DFT results

At the r²SCAN+U level, Mn₂Na₁₄O₉ (P-3) shows an average manganese spin moment with its induced spin polarisation included of 5 μB.
According to r2SCAN, AgYO₂ (Pnma) has an average Bader volume of Ag of 18.6 Å^3, an average Bader volume of Y of 12.6 Å^3 and an average Bader volume of O of 13.8 Å^3.
According to r²SCAN+rVV10, non-crystalline 82HfO₂-18SiO₂ (mol%) (remark: a learned potential made the glass; this method failed its lab check; its conductivities tend to be low) has a harmonic (Allen-Feldman) thermal conductivity at 600 K of 0.890 W m⁻¹ K⁻¹.
At the r2SCAN level, Sr2Pd4AlGe3 (P-4m2) shows a Ge 4p orbital occupancy per atom of 3.1 and a barycentre of the filled part of the Ge 4p band referenced to the Fermi energy of -2.98 eV.
According to r²SCAN+rVV10, C₂H₅N₄O₃PZn (P2₁/c) has a hole DOS mass mdh of 12 m_0, a 300 K effective density of valence-band states NV of 1.1e+21 cm⁻³ and an energy separation between the two highest valence bands of 0.00 eV.
At the r2SCAN level, CuPd₆W (P4/mmm) shows a lightness (L*) of 87, a CIELAB a* (+ red, − green) of 0.00, a color parameter b* of 2 and a chroma in the CIE L*a*b* colour space of 2.
According to AMSET (on r²SCAN's bands), Rb₂S₃ (Cmc2₁) (light: sun, lifetime: 1, gap: HSE06, bands: semilocal, shift: 0.31) (remark: with an input set by hand) has an electron mobility (μe) of the cell's absorber of 10.8 cm2/V·s and a hole drift mobility in the PV cell of 0.6 cm2/V·s.
At the PBEsol level, stannite-type SnCdCu₂Se₄ (under biaxial strain of -3.6% in the (100) plane, other dimensions fixed) shows a frequency of the lowest Γ-point optical mode (negative values denote imaginary frequencies) of 20.87 1/cm.
According to r²SCAN+rVV10, AlY₃Se₂ (Immm) has a DOS at the Fermi level of 0.20 per eV per atom.
According to r2SCAN, Gd₃La₁₃O₂₄ (C2) has a Gd–O nearest-neighbor distance of 2.30 Å and a La–O nearest-neighbor distance of 2.40 Å.
At the HSE06 level, Bi(NO3)3 (P21/c) shows a calculated bandgap energy of 5.1 eV.
At the GW (G0W0 from r²SCAN) level, Rb2MnF6 (Fm-3m) shows a calculated direct band gap of 7.22 eV, a calculated E_gap with SO coupling of 7.21 eV, an absolute energy difference between the majority- and minority-spin VBMs of 1.16 eV, an absolute energy difference between the majority- and minority-spin CBMs of 0.11 eV, a quasiparticle weight at the valence band maximum of 0.76 and a spectral weight of the quasiparticle peak at the CBM of 0.77.
According to HSE06, KGaSnSeS3 (P1) (on the lattice of KGaGeSeS3) has a frequency of the lowest Γ-point optical mode (negative values denote imaginary frequencies) of 59.26 1/cm.
At the r2SCAN level, K2Ag2US4 (C2/m) shows a site-projected magnetic moment of U of 1.96 μB.
At the r²SCAN+U level, Mo₃K₂CsF₁₂ (R-3m) shows a Vzz(Cs) of 8.41 ×10²¹ V/m², a (Vxx − Vyy)/Vzz at the Cs site of 0.00, an absolute value of the nuclear quadrupole coupling constant of cesium of 0.698 MHz, a highest NQR transition frequency for Cs of 0.150 MHz, a Vzz(K) of -1.41 ×10²¹ V/m² and a (Vxx − Vyy)/Vzz at the K site of 0.00.
At the r²SCAN+rVV10 level, LiMnP2S6 (C2) shows a Mn 3d orbital occupancy per atom of 5.3, a centre of gravity of the occupied Mn 3d states with respect to the top of the valence band of -3.35 eV, a P 3p orbital occupancy per atom of 2.9, a S 3p orbital occupancy per atom of 4.6 and a centre of gravity of the occupied S 3p states with respect to the top of the valence band of -3.09 eV.